At the r²SCAN level, YRu3Si2 in P6/mmm, #191 shows an E above hull of 113 meV per atom, a cohesive energy E_c of 6.09 eV atom⁻¹, a density of states at the Fermi level of 0.59 per eV per atom, a γ_band of 8.34 mJ/(mol K²) and a volumetric mass density of 7.77 g/cm3.
At the r²SCAN level, Ti5TaIr2 in P-4m2, #115 shows an E above hull of 0.0 meV per atom, a cohesive energy E_c of 6.31 eV atom⁻¹, a density of states at the Fermi level of 0.86 per eV per atom, a γ_band of 16.24 mJ/(mol K²), a volumetric mass density of 10.55 g/cm3 and a DFT+SOC formation energy of -0.620 eV atom⁻¹.
According to PBEsol+DMFT, IrNiSi2 in Pmc21 has a linear specific heat coefficient γ of 3.160 mJ/(mol K²).
At the r²SCAN level, SrNi2Ge2 in I4/mmm, #139 shows a molar heat capacity at constant volume at 50 K of 42.0 J/(mol K), a molar heat capacity at constant volume at 100 K of 83.5 J/(mol K), a molar heat capacity at constant volume at 200 K of 111.0 J/(mol K), a molar heat capacity at constant volume at 298 K of 118.5 J/(mol K), a molar heat capacity at constant volume at 600 K of 123.0 J/(mol K) and a molar heat capacity at constant volume at 1000 K of 124.0 J/(mol K).
According to a learned potential, harmonic, at constant volume, without any electrons' part, on a structure that the potential relaxed and DFT didn't, Ga2SiS in I-42d, #122 has a harmonic heat capacity at 298 K by a learned potential of 88.4 J/(mol K).
According to r²SCAN, Tl in P63/mmc, #194 has an E above hull of 0.0 meV per atom, a cohesive energy E_c of 2.08 eV atom⁻¹, a density of states at the Fermi level of 0.41 per eV per atom, a γ_band of 0.96 mJ/(mol K²) and a volumetric mass density of 11.28 g/cm3. When it is measured, the cohesive energy is 180.4 kJ/mol, the Sommerfeld coefficient is 1.47 mJ/(mol K²) (α, A3) and the density is 11.85 g/cm³ (α, hexagonal, 293 K).
At the r²SCAN level, SrPuO4 in C2/m, #12 shows a molar heat capacity at constant volume at 50 K of 20.4 J/(mol K), a molar heat capacity at constant volume at 100 K of 52.8 J/(mol K), a molar heat capacity at constant volume at 200 K of 99.0 J/(mol K), a molar heat capacity at constant volume at 298 K of 120.6 J/(mol K), a molar heat capacity at constant volume at 600 K of 141.0 J/(mol K) and a molar heat capacity at constant volume at 1000 K of 146.4 J/(mol K).
At the r2SCAN+rVV10 level, CaTiBi3 in Pbcm, #57 shows an E above hull of 40 meV per atom, a cohesive energy E_c of 3.43 eV atom⁻¹, a density of states at the Fermi level of 0.46 per eV per atom, a γ_band of 5.45 mJ/(mol K²), a volumetric mass density of 8.45 g/cm3 and a DFT+SOC formation energy of -0.463 eV atom⁻¹.
At the PBEsol+DMFT level, the (10-11) surface of Ir3Co2 in R-3m (4.6 Å film) shows a linear specific heat coefficient γ of 75.05 mJ/(mol K²).
According to r2SCAN, harmonic, at constant volume, CuGeAs2 in I-42d, #122 has a harmonic heat capacity at 298 K by r2SCAN of 93.6 J/(mol K).
At the PBEsol+DMFT level, NbSb in P213, #198 shows a linear specific heat coefficient γ of 4.464 mJ/(mol K²).
According to r²SCAN, MnNi7 in Fm-3m, #225 has an E above hull of 17 meV per atom, a cohesive energy E_c of 4.56 eV atom⁻¹, a density of states at the Fermi level of 0.92 per eV per atom, a γ_band of 17.28 mJ/(mol K²) and a volumetric mass density of 8.92 g/cm3.
At the PBEsol+DMFT level, Gd2NiZn3 in Pmm2, #25 (-0.75% uniaxial strain along [010]) shows a linear specific heat coefficient γ of 11.466 mJ/(mol K²).
According to r²SCAN, Ba2Au3Zn4Ga in P-4m2, #115 has an E above hull of 38 meV per atom, a cohesive energy E_c of 2.80 eV atom⁻¹, a density of states at the Fermi level of 0.47 per eV per atom, a γ_band of 11.0 mJ/(mol K²), a volumetric mass density of 8.83 g/cm3 and a DFT+SOC formation energy of -0.502 eV atom⁻¹.
At the r²SCAN level, Ca3Au8Sb3 in C2/m, #12 shows an E above hull of 58 meV per atom, a cohesive energy E_c of 3.49 eV atom⁻¹, a density of states at the Fermi level of 0.28 per eV per atom, a γ_band of 9.4 mJ/(mol K²), a volumetric mass density of 10.92 g/cm3 and a DFT+SOC formation energy of -0.539 eV atom⁻¹.
According to r²SCAN, Zn2SeS in R3m, #160 has a vibrational entropy at 50 K of 14.8 J/(mol K), a vibrational entropy at 100 K of 44.4 J/(mol K), a vibrational entropy at 200 K of 95.2 J/(mol K), a vibrational entropy at 298 K of 130.8 J/(mol K), a vibrational entropy at 600 K of 197.6 J/(mol K) and a vibrational entropy at 1000 K of 248.0 J/(mol K).
According to r2SCAN+rVV10, SrCuSb in P-6m2 has an E above hull of 36 meV per atom, a cohesive energy E_c of 3.75 eV atom⁻¹, a density of states at the Fermi level of 0.21 per eV per atom, a γ_band of 1.47 mJ/(mol K²), a volumetric mass density of 5.82 g/cm3 and a DFT+SOC formation energy of -0.794 eV atom⁻¹.
According to r2SCAN+rVV10, amorphous Ge36Si17As16Te31 (remark: a learned potential made the glass) has a vibrational entropy (300 K) of 4.59 k_B per atom and a ZPE of 30.3 meV per atom.
At the r²SCAN level, Mg3Rh2Ag in Cmmm shows an E above hull of 0.0 meV per atom, a cohesive energy E_c of 3.58 eV atom⁻¹, a density of states at the Fermi level of 0.19 per eV per atom, a γ_band of 2.70 mJ/(mol K²) and a volumetric mass density of 6.87 g/cm3.
According to PBEsol, LuBO3 in Pmmn, #59 has a lowest zone-centre optic mode frequency (negative when imaginary) of 84.51 1/cm, a mean linear thermal expansivity at 300 K of 3.971 ppm/K, a thermodynamic Grüneisen parameter γ_th at 300 K of 0.685, a C_p at 300 K of 83.75 J/(mol K) and a 298.15 K entropy of 93.10 J/(mol K). Measurements on LuBO3 (pseudovaterite) find a linear thermal expansion coefficient of 2 10⁻⁶/K (along c).
According to r²SCAN, PtSbSe in P3m1, #156 has an E above hull of 104 meV per atom, a cohesive energy E_c of 3.97 eV atom⁻¹, a density of states at the Fermi level of 0.40 per eV per atom, a γ_band of 2.85 mJ/(mol K²), a volumetric mass density of 9.94 g/cm3 and a DFT+SOC formation energy of -0.375 eV atom⁻¹.
At the r²SCAN level, TaFe4Pd in F-43m, #216 shows an E above hull of 57 meV per atom, a cohesive energy E_c of 5.20 eV atom⁻¹, a density of states at the Fermi level of 0.33 per eV per atom, a γ_band of 4.68 mJ/(mol K²), a volumetric mass density of 10.79 g/cm3 and a DFT+SOC formation energy of -0.080 eV atom⁻¹.
According to r²SCAN, ZrNbGe2Sb2 in P4mm, #99 has an E above hull of 4 meV per atom, a cohesive energy E_c of 4.67 eV atom⁻¹, a density of states at the Fermi level of 0.28 per eV per atom, a γ_band of 3.96 mJ/(mol K²), a volumetric mass density of 7.88 g/cm3 and a DFT+SOC formation energy of -0.510 eV atom⁻¹.
At the PBEsol+DMFT level, NbPdZn2 in P4/mmm, #123 shows a linear specific heat coefficient γ of 4.704 mJ/(mol K²).